Task: estimate the r2SCAN+U result for Ba4Mo3O10 (space group C2/m).
Answer: unit cell volume (34 atoms) 494.0 Å³

Task: estimate the MACE-MPA-0 (machine-learned potential) result for NbMo6 (space group No. 166).
Answer: unit cell volume (hexagonal axes, Z = 3) 336.1 Å³

Task: estimate the r2SCAN result for K3GeO3(NH2) (space group No. 2).
Answer: unit cell volume 295.0 Å³ and number of formula units Z 2

Task: estimate the SG4 result for GeC (space group No. 45).
Answer: unit cell volume 180.7 Å³ and number of formula units Z 8

Task: estimate the r2SCAN+D3(BJ)+SOC result for NbW3S2Se6 (space group No. 156).
Answer: unit cell volume 242.1 Å³ and number of formula units Z 1

Q: What does r2SCAN give for Ru3Rh4B3 (space group No. 186)?
A: The unit cell volume is 229.2 Å³, the number of formula units Z is 2 and the volume per atom is 11.46 Å³.

Q: What does r2SCAN give for paraelectric BaAl2O4?
A: The unit cell volume (14 atoms) is 208.6 Å³ and the volume per atom is 14.90 Å³.

Task: estimate the PET-OMat-S (machine-learned potential) result for In2PAs (space group No. 26).
Answer: unit cell volume 224.2 Å³ and number of atoms in the cell 8

Q: What does HSE03 give for MnFe7 (space group No. 225)?
A: The unit cell volume (Z = 4) is 423.2 Å³.

Q: What does PBEsol give for B2 SiRu?
A: The unit cell volume is 24.67 Å³, the number of formula units Z is 1 and the volume per atom is 12.34 Å³.

Q: What does r2SCAN give for TaRhP (space group No. 62)?
A: The unit cell volume (12 atoms) is 168.7 Å³.

Q: What does r2SCAN give for LaRh2B2C (space group No. 139)?
A: The unit cell volume is 155.5 Å³ and the number of formula units Z is 2.

Q: What does r2SCAN give for K2TcH9 (space group No. 189)?
A: The unit cell volume is 433.4 Å³ and the number of formula units Z is 3.

Task: estimate the HSE06 result for NbCuCo4 (space group No. 216).
Answer: unit cell volume (24 atoms) 304.6 Å³ and volume per atom 12.69 Å³

Task: estimate the HSEsol result for Cs4LiSn8TeI2Cl17 (space group No. 1).
Answer: unit cell volume (Z = 1) 1102 Å³ and volume per atom 33.40 Å³

Q: What does PBEsol give for In2Ga2S3Se3 (space group No. 5)?
A: The unit cell volume is 432.4 Å³ and the number of formula units Z is 2.

Q: What does PET-OMAD-S+D3(BJ) (machine-learned potential) give for In6P3Sb2As (space group No. 157)?
A: The unit cell volume (12 atoms) is 333.6 Å³.

Q: What does r2SCAN give for BaCa7F16 (space group No. 225)?
A: The unit cell volume is 1361 Å³ and the number of atoms in the cell is 96.

Q: What does PBEsol give for Pd4GeSi3 (space group Cmc21)?
A: The unit cell volume is 477.6 Å³ and the number of formula units Z is 4.

Q: What does PET-MAD-S 1.6 (machine-learned potential) give for Hf5ZrAl2N2 (space group No. 8)?
A: The unit cell volume is 335.3 Å³ and the number of atoms in the cell is 20.

Task: estimate the rMS-RPBEl result for Cu2Al3 (space group I4/mmm).
Answer: unit cell volume 140.9 Å³ and number of atoms in the cell 10

Q: What does r2SCAN give for CsPaSe3 (space group No. 221)?
A: The unit cell volume (5 atoms) is 168.3 Å³.

Q: What does revTPSS give for Ni4GeSi3 (space group No. 146)?
A: The unit cell volume (hexagonal axes) is 274.9 Å³ and the number of formula units Z is 3.

Q: What does PET-OMat-S (machine-learned potential) give for orthorhombic-II HfO2?
A: The unit cell volume (Z = 4) is 120.1 Å³.